First-principles data

## Mo3CrN4 (space group P2/m, monoclinic)
SevenNet-0 (machine-learned potential) results
unit cell volume (8 atoms): 78.34 Å³
volume per atom: 9.792 Å³

## Au2Al2SeS3 (space group P1)
r2SCAN results
cell volume V (8 atoms): 156.5 Å³

## ScGaO2(OH)2 (space group Pm, monoclinic)
r2SCAN results
cell volume V: 69.36 Å³
number of formula units Z: 1
volume per atom: 8.670 Å³

## Na3Eu2BiS6 (space group C2/m)
PBEsol results
unit-cell volume: 556.1 Å³
number of formula units Z: 2

## WSiC2 (space group R3m)
PBE results
unit cell volume (hexagonal axes): 140.2 Å³
number of atoms in the cell: 12

## SrSc2O4 (space group Cmcm)
r2SCAN results
unit cell volume (28 atoms): 352.0 Å³

## VCoAs (space group Pnma, orthorhombic)
r2SCAN results
volume of the unit cell: 154.4 Å³
number of formula units Z: 4

## YNiMn (space group Pmma, orthorhombic)
PET-OMat-S (machine-learned potential) results
volume of the conventional unit cell (6 atoms): 104.9 Å³